- GaSe (space group Pbca): vdW-DF-cx volume of the unit cell 362.1 Å³, number of atoms in the cell 16
- Heusler Ru2TiSn: r2SCAN+rVV10 unit cell volume (16 atoms) 242.2 Å³
- B1 ZrN: MACE-MPA-0 (a learned potential that was trained on PBE), at its own relaxed structure and not DFT's volume of the conventional unit cell (8 atoms) 97.92 Å³
- Ca7GaIr16O48 (space group Cm): DFT (r2SCAN) cell volume V 1812 Å³, number of formula units Z 2
- VSiO2 (space group R-3m): DFT-PBEsol unit cell volume (hexagonal axes, Z = 3) 114.5 Å³, volume per atom 9.543 Å³
- PbSnO3 (space group Cmcm): MACE-MPA-0+D3(BJ) (machine-learned potential) unit cell volume 286.0 Å³, number of formula units Z 4
- Rb2PbCl6 (space group Fm-3m): DFT (r2SCAN) conventional cell volume (Z = 4) 1091 Å³
- Ga2Te2S (space group Cc): r2SCAN+rVV10 unit cell volume (Z = 4) 546.8 Å³, volume per atom 27.34 Å³
- Zn3SnO2N2 (space group Pm): DFT (r2SCAN) cell volume (8 atoms) 102.1 Å³
- AlSiCN (space group P3m1): SCAN+rVV10 cell volume 41.26 Å³, number of formula units Z 1, volume per atom 10.32 Å³
- BiTaO4 (space group Cmmm): AM05 conventional cell volume (Z = 2) 172.0 Å³
- HgPb3STe3 (space group R3m): HISS cell volume (hexagonal axes) 968.3 Å³, number of formula units Z 3, volume per atom 40.35 Å³
- TaIr2Zn (space group Pmmm): DFT (r2SCAN) conventional cell volume (4 atoms) 59.32 Å³
- Ru4Si3Ge (space group R3): DFT (r2SCAN) unit-cell volume (hexagonal axes) 320.2 Å³, number of formula units Z 3
- SnP2S7 (space group C2): HSE06+D3 unit cell volume (Z = 2) 505.8 Å³
- CuIn2Te4 (space group P-42m): DFT (r2SCAN) cell volume V 232.5 Å³, number of formula units Z 1
- KNb7O9 (space group P4/mmm): DFT (r2SCAN) volume of the unit cell 217.3 Å³, number of formula units Z 1
- Ta9Os15Al8 (space group F-43m): DFT (r2SCAN) unit cell volume (Z = 4) 1917 Å³
- Pb2ZnS2Se (space group I-4m2): DFT-PBEsol unit cell volume (12 atoms) 347.8 Å³
- SnS2 (space group Fd-3m): PBE+D3(BJ) unit cell volume 1109 Å³, number of atoms in the cell 48
- ordered Sr0.5Ca0.5PbTe0.5Se1.5 (space group Pm): r2SCAN-L volume of the conventional unit cell (8 atoms) 245.6 Å³
- In2CoNiSn2 (space group R3m): DFT (LDA) unit cell volume (hexagonal axes) 335.5 Å³, number of atoms in the cell 18, volume per atom 18.64 Å³
- Be5Hf (space group P6/mmm): rMS-RPBEl unit-cell volume (6 atoms) 61.86 Å³
- NiRh2Zn3 (space group P4/mmm): DFT-PBEsol volume of the unit cell (Z = 1) 75.57 Å³, volume per atom 12.60 Å³
- TbScGe2O7 (space group C2): DFT (r2SCAN) cell volume V (22 atoms) 289.1 Å³, volume per atom 13.14 Å³
- Bi4Te5 (space group P4/mmm): r2SCAN+rVV10 unit cell volume (9 atoms) 317.1 Å³
- ordered Ga0.5Al0.5BN2 (space group R3m): DFT-PBEsol unit cell volume (hexagonal axes) 200.8 Å³, number of atoms in the cell 24, volume per atom 8.365 Å³
- TiNb4 (space group Fmmm): SOGGA unit cell volume 342.2 Å³, number of atoms in the cell 20, volume per atom 17.11 Å³
- GeZn2PSb (space group P4mm): DFT-PBE unit-cell volume (5 atoms) 112.4 Å³, volume per atom 22.49 Å³
- ordered Ta0.5Nb0.5V5 (space group C2/m): PET-OMat-S (machine-learned potential) volume of the conventional unit cell (24 atoms) 343.3 Å³, volume per atom 14.31 Å³
- Ba4Zr3O10 (space group I4/mmm): rigid-ion Morse (force field) volume of the conventional unit cell 534.4 Å³, number of atoms in the cell 34
- chalcopyrite CuInSe2 (space group I-42d): PET-OMat-S (machine-learned potential) volume of the unit cell 405.7 Å³, number of atoms in the cell 16